DFT results

With LDA, we obtain for MgZnSe2 in R3m a cell volume (hexagonal axes) of 563.9 Å³ and a number of formula units Z of 6.
Calculations on CsTlInNbTe₄ in I222 with AM05 yield a cell volume of 626.6 Å³ and a number of atoms in the cell of 16.
With MS2, we obtain for ZrPdGe in P63mc a cell volume (6 atoms) of 104.3 Å³ and a volume per atom of 17.39 Å³.
Calculations on Ta2MoB2 in P4/mbm with PBE yield a cell volume (10 atoms) of 122.4 Å³.
With PBEsol, we obtain for HfTiMoC2N in Imm2 a cell volume (Z = 2) of 127.1 Å³.
With HSE06, we obtain for LaAuOS in Cmme a cell volume (Z = 4) of 313.0 Å³.
With PET-OMat-S (machine-learned potential), we obtain for HfZr₂Pd₄Ge₂Si₂ in Immm a cell volume (22 atoms) of 368.2 Å³.
Calculations on La2IrAg in Pnma with r2SCAN yield a cell volume of 433.9 Å³, a number of formula units Z of 4 and a volume per atom of 27.12 Å³.
With vdW-DF3-opt1, we obtain for BaSrCuGa in R3m a cell volume (hexagonal axes) of 398.5 Å³ and a number of atoms in the cell of 12.
Calculations on Ti3VCN in Imm2 with LDA yield a cell volume (12 atoms) of 143.5 Å³.
Calculations on SrCuBi in R3m with PET-OMat-S (machine-learned potential) yield a cell volume (hexagonal axes) of 521.2 Å³ and a number of atoms in the cell of 18.
With PBEsol, we obtain for MoCo₆Ti₅ in Cmmm a cell volume of 307.0 Å³ and a number of formula units Z of 2.
Calculations on LuBiS3 in Pnma with r2SCAN yield a cell volume (Z = 4) of 462.8 Å³ and a volume per atom of 23.14 Å³.
With r2SCAN, we obtain for Pt4Zn3Ga in Fmmm a cell volume of 456.7 Å³, a number of formula units Z of 4 and a volume per atom of 14.27 Å³.
Calculations on Ge₂As₂S₅ in P3̄m1 with r2SCAN+rVV10 yield a cell volume (Z = 1) of 179.2 Å³.
Calculations on Zr₂GaO in Cm with HSE06 yield a cell volume (Z = 2) of 126.3 Å³.
Calculations on ordered Ge₀.₂₅Si₀.₇₅O₂ in Immm with PBE yield a cell volume (24 atoms) of 203.0 Å³.
With HISS, we obtain for Hf₅ZrS₃ in R3 a cell volume (hexagonal axes) of 522.1 Å³ and a number of atoms in the cell of 27.
Calculations on La2LuAlO6 in R-3 with SevenNet-l3i5 (machine-learned potential) yield a cell volume (hexagonal axes) of 387.5 Å³ and a number of atoms in the cell of 30.
With PBE, we obtain for MnCoPtNi in Pmmm a cell volume of 50.71 Å³, a number of atoms in the cell of 4 and a volume per atom of 12.68 Å³.
Calculations on ScBi₃Sb₂Te₉ in P3m1 with vdW-DF2 yield a cell volume (15 atoms) of 573.9 Å³.
Calculations on MoCu₈ in I4/mmm with PBEsol yield a cell volume (18 atoms) of 215.0 Å³.
With r2SCAN+rVV10, we obtain for GaSiIO6 in P312 a cell volume of 89.52 Å³, a number of formula units Z of 1 and a volume per atom of 9.947 Å³.
Calculations on Nb₃W₆TaMo₂ in Immm with PET-OMat-S (machine-learned potential) yield a cell volume (24 atoms) of 400.8 Å³.
Calculations on rock-salt PbTe with N12 yield a cell volume (Z = 4) of 273.1 Å³.
Calculations on B₉C₃N₈ in R3̄m with r2SCAN yield a cell volume (hexagonal axes) of 1140 Å³ and a number of formula units Z of 6.
With MEAM (force field), we obtain for Co₅Pd in Amm2 a cell volume of 285.1 Å³ and a number of formula units Z of 4.
With WC, we obtain for YAuIn in P-62m a cell volume (Z = 3) of 200.6 Å³.
Calculations on Sr₂ZnMoO₆ in I4/m with r2SCAN yield a cell volume (Z = 2) of 248.2 Å³.
With PET-OMAD-S (machine-learned potential), we obtain for CaMg3Se4 in Pm-3m a cell volume (Z = 1) of 173.3 Å³ and a volume per atom of 21.66 Å³.
Calculations on MnGeCl4 in C2/m with r2SCAN+rVV10 yield a cell volume of 287.3 Å³, a number of atoms in the cell of 12 and a volume per atom of 23.94 Å³.
Calculations on Zn₃HgSSe₂Te in Pmm2 with Stillinger-Weber (force field) yield a cell volume of 198.5 Å³, a number of atoms in the cell of 8 and a volume per atom of 24.81 Å³.